Simulation summary

[DFT-r2SCAN] Ba4Cu2Sc2O9 in Fmmm: me* (DOS) = 12 m0, NC (300 K) = 1e+21 per cm³, energy distance to the next-lowest conduction band with the same spin orientation = 0.00 eV, hole effective mass mp* = 2.6 m0, density-of-states mass md* for holes = 3.7 m0, valence-band effective DOS at 300 K = 1.8e+20 per cm³
[r2SCAN+rVV10] C4H14Cl4N2Sn in P21/c: me* (DOS) = 9.2 m0, NC (300 K) = 7e+20 per cm³, energy separation between the two lowest conduction bands = 0.00 eV, density-of-states mass md* for holes = 23 m0, valence-band effective DOS at 300 K = 2.7e+21 per cm³, splitting of the top two valence bands = 0.00 eV
[r2SCAN+rVV10] RbK2BAs2 in C2/c: me* (DOS) = 0.55 m0, NC (300 K) = 1e+19 per cm³, energy separation between the two lowest conduction bands = 0.62 eV, hole effective mass mp* = 1.2 m0, density-of-states mass md* for holes = 1.2 m0, valence-band effective DOS at 300 K = 3.4e+19 per cm³
[r2SCAN+U] γ-lithium iron dioxide: me* (DOS) = 14 m0, NC (300 K) = 1.4e+21 per cm³, energy distance to the next-lowest conduction band with the same spin orientation = 0.00 eV, hole effective mass mp* = 1.9 m0, density-of-states mass md* for holes = 7.4 m0, valence-band effective DOS at 300 K = 5.1e+20 per cm³
[r2SCAN+rVV10] Rb3AsSe16 in Fd-3: me* (DOS) = 3.7 m0, NC (300 K) = 1.8e+20 per cm³, energy separation between the two lowest conduction bands = 0.00 eV, hole effective mass mp* = 3.3 m0, density-of-states mass md* for holes = 6.1 m0, valence-band effective DOS at 300 K = 3.7e+20 per cm³
[r2SCAN+rVV10] Tl2SeBr2Cl4 in I4/mmm: me* (DOS) = 1.3 m0, NC (300 K) = 3.5e+19 per cm³, energy separation between the two lowest conduction bands = 1.15 eV, hole effective mass mp* = 2.2 m0, density-of-states mass md* for holes = 3.1 m0, valence-band effective DOS at 300 K = 1.4e+20 per cm³
[DFT-r2SCAN] RbZnPuF6 in Imma: me* (DOS) = 19 m0, NC (300 K) = 2.1e+21 per cm³, energy distance to the next-lowest conduction band with the same spin orientation = 0.00 eV, energy offset to the CBM of the other spin channel = 1.22 eV, density-of-states mass md* for holes = 36 m0, valence-band effective DOS at 300 K = 5.5e+21 per cm³
[DFT-r2SCAN] Sr2Cu2ZnO2S2 in I4/mmm: me* (DOS) = 0.23 m0, NC (300 K) = 2.8e+18 per cm³, energy separation between the two lowest conduction bands = 1.17 eV, hole effective mass mp* = 0.73 m0, density-of-states mass md* for holes = 1.8 m0, valence-band effective DOS at 300 K = 5.8e+19 per cm³
[r2SCAN+U] MgGe4V8O16F8 in P1: me* (DOS) = 16 m0, NC (300 K) = 1.5e+21 per cm³, energy distance to the next-lowest conduction band with the same spin orientation = 0.25 eV, density-of-states mass md* for holes = 12 m0, valence-band effective DOS at 300 K = 1e+21 per cm³, spacing between the uppermost valence band and the next one of like spin = 0.11 eV
[r2SCAN+U] BiMoF6 in R-3: me* (DOS) = 1.3 m0, NC (300 K) = 3.6e+19 per cm³, energy distance to the next-lowest conduction band with the same spin orientation = 0.56 eV, energy offset to the CBM of the other spin channel = 0.22 eV, hole effective mass mp* = 3.5 m0, density-of-states mass md* for holes = 4.6 m0
[DFT-r2SCAN] tetragonal trilead tetraoxide: me* (DOS) = 0.40 m0, NC (300 K) = 6.4e+18 per cm³, energy separation between the two lowest conduction bands = 0.97 eV, hole effective mass mp* = 1.7 m0, density-of-states mass md* for holes = 3.2 m0, valence-band effective DOS at 300 K = 1.4e+20 per cm³
[DFT-r2SCAN] IrAs3O9 in P-1: me* (DOS) = 0.67 m0, NC (300 K) = 1.4e+19 per cm³, energy separation between the two lowest conduction bands = 0.69 eV, hole effective mass mp* = 4.5 m0, density-of-states mass md* for holes = 7.9 m0, valence-band effective DOS at 300 K = 5.6e+20 per cm³
[DFT-r2SCAN] indium orthoarsenate (InAsO4) in Pnma: me* (DOS) = 0.33 m0, NC (300 K) = 4.8e+18 per cm³, energy separation between the two lowest conduction bands = 2.21 eV, hole effective mass mp* = 3.0 m0, density-of-states mass md* for holes = 8.1 m0, valence-band effective DOS at 300 K = 5.8e+20 per cm³
[r2SCAN+rVV10] rubidium tetrachloroaurate(III) (RbAuCl4) in C2/c: me* (DOS) = 13 m0, NC (300 K) = 1.1e+21 per cm³, energy separation between the two lowest conduction bands = 0.00 eV, hole effective mass mp* = 4.7 m0, density-of-states mass md* for holes = 11 m0, valence-band effective DOS at 300 K = 8.9e+20 per cm³
[r2SCAN+U] ZnMnO(PO4) in C2/c: me* (DOS) = 2.3 m0, NC (300 K) = 8.5e+19 per cm³, energy distance to the next-lowest conduction band with the same spin orientation = 1.71 eV, hole effective mass mp* = 2.9 m0, density-of-states mass md* for holes = 3.5 m0, valence-band effective DOS at 300 K = 1.7e+20 per cm³
[DFT-r2SCAN] LaAgCdAs2 in P3m1: me* (DOS) = 0.23 m0, NC (300 K) = 2.7e+18 per cm³, energy separation between the two lowest conduction bands = 0.81 eV, hole effective mass mp* = 0.33 m0, density-of-states mass md* for holes = 0.69 m0, valence-band effective DOS at 300 K = 1.4e+19 per cm³
[DFT-r2SCAN] Gd4Zr3O12 in P-1: me* (DOS) = 8.4 m0, NC (300 K) = 6.1e+20 per cm³, energy distance to the next-lowest conduction band with the same spin orientation = 0.04 eV, hole effective mass mp* = 14 m0, density-of-states mass md* for holes = 9.0 m0, valence-band effective DOS at 300 K = 6.8e+20 per cm³
[r2SCAN+rVV10] BaCeCuS3 in Cmcm: me* (DOS) = 0.72 m0, NC (300 K) = 1.5e+19 per cm³, energy distance to the next-lowest conduction band with the same spin orientation = 0.45 eV, density-of-states mass md* for holes = 30 m0, valence-band effective DOS at 300 K = 4.1e+21 per cm³, spacing between the uppermost valence band and the next one of like spin = 0.00 eV
[r2SCAN+rVV10] C7H5BrO2 in C2/c: me* (DOS) = 13 m0, NC (300 K) = 1.2e+21 per cm³, energy separation between the two lowest conduction bands = 0.00 eV, hole effective mass mp* = 4.0 m0, density-of-states mass md* for holes = 3.7 m0, valence-band effective DOS at 300 K = 1.8e+20 per cm³
[DFT-r2SCAN] Sr2AgF6 in Cmce: me* (DOS) = 24 m0, NC (300 K) = 3e+21 per cm³, energy distance to the next-lowest conduction band with the same spin orientation = 0.00 eV, energy offset to the CBM of the other spin channel = 3.52 eV, density-of-states mass md* for holes = 18 m0, valence-band effective DOS at 300 K = 2e+21 per cm³
[r2SCAN+rVV10] NaAg2Br3 in I4/mmm: me* (DOS) = 0.25 m0, NC (300 K) = 3.2e+18 per cm³, energy separation between the two lowest conduction bands = 1.55 eV, hole effective mass mp* = 0.65 m0, density-of-states mass md* for holes = 4.2 m0, valence-band effective DOS at 300 K = 2.1e+20 per cm³
[DFT-r2SCAN] gallium(III) arsenate (GaAsO4) in I-4: me* (DOS) = 0.50 m0, NC (300 K) = 9e+18 per cm³, energy separation between the two lowest conduction bands = 4.36 eV, hole effective mass mp* = 7.4 m0, density-of-states mass md* for holes = 15 m0, valence-band effective DOS at 300 K = 1.4e+21 per cm³
[DFT-r2SCAN] Sr4Pd4O11 in Pm: me* (DOS) = 4.3 m0, NC (300 K) = 2.3e+20 per cm³, energy separation between the two lowest conduction bands = 0.14 eV, hole effective mass mp* = 3.0 m0, density-of-states mass md* for holes = 3.5 m0, valence-band effective DOS at 300 K = 1.7e+20 per cm³
[r2SCAN+rVV10] C14H15NO5S in Cc: me* (DOS) = 14 m0, NC (300 K) = 1.3e+21 per cm³, energy separation between the two lowest conduction bands = 0.00 eV, hole effective mass mp* = 4.4 m0, density-of-states mass md* for holes = 6.8 m0, valence-band effective DOS at 300 K = 4.4e+20 per cm³
[r2SCAN+rVV10] C7H14ClNO2 in P21/m: me* (DOS) = 14 m0, NC (300 K) = 1.4e+21 per cm³, energy separation between the two lowest conduction bands = 0.22 eV, hole effective mass mp* = 8.7 m0, density-of-states mass md* for holes = 13 m0, valence-band effective DOS at 300 K = 1.2e+21 per cm³
[DFT-r2SCAN] Ra3ZnGe2O8 in P-3m1: me* (DOS) = 0.32 m0, NC (300 K) = 4.6e+18 per cm³, energy separation between the two lowest conduction bands = 2.25 eV, hole effective mass mp* = 4.1 m0, density-of-states mass md* for holes = 9.3 m0, valence-band effective DOS at 300 K = 7.1e+20 per cm³
[DFT-r2SCAN] Rb3Co2H9 in P63/mmc: me* (DOS) = 4.1 m0, NC (300 K) = 2e+20 per cm³, energy separation between the two lowest conduction bands = 0.16 eV, density-of-states mass md* for holes = 30 m0, valence-band effective DOS at 300 K = 4.1e+21 per cm³, splitting of the top two valence bands = 0.00 eV
[r2SCAN+rVV10] C18H11F in P21: me* (DOS) = 8.4 m0, NC (300 K) = 6.1e+20 per cm³, energy separation between the two lowest conduction bands = 0.00 eV, hole effective mass mp* = 7.1 m0, density-of-states mass md* for holes = 10 m0, valence-band effective DOS at 300 K = 7.9e+20 per cm³
[DFT-r2SCAN] La4N2Se2S in C2/m: me* (DOS) = 1.9 m0, NC (300 K) = 6.5e+19 per cm³, energy separation between the two lowest conduction bands = 1.11 eV, hole effective mass mp* = 0.79 m0, density-of-states mass md* for holes = 0.95 m0, valence-band effective DOS at 300 K = 2.3e+19 per cm³
[r2SCAN+rVV10] C6H18F4O2P2Si in P21/c: me* (DOS) = 0.63 m0, NC (300 K) = 1.3e+19 per cm³, energy separation between the two lowest conduction bands = 0.54 eV, hole effective mass mp* = 29 m0, density-of-states mass md* for holes = 16 m0, valence-band effective DOS at 300 K = 1.6e+21 per cm³
[r2SCAN+rVV10] ZnGaAlTe2Se2 in C2: me* (DOS) = 0.63 m0, NC (300 K) = 1.3e+19 per cm³, energy separation between the two lowest conduction bands = 0.34 eV, hole effective mass mp* = 0.43 m0, density-of-states mass md* for holes = 1.3 m0, valence-band effective DOS at 300 K = 3.6e+19 per cm³
[r2SCAN+rVV10] Pa(PO4)F2 in Pmmn: me* (DOS) = 36 m0, NC (300 K) = 5.3e+21 per cm³, energy separation between the two lowest conduction bands = 0.00 eV, hole effective mass mp* = 6.4 m0, hole eff. mass (in-plane) = 5.2 m0, density-of-states mass md* for holes = 15 m0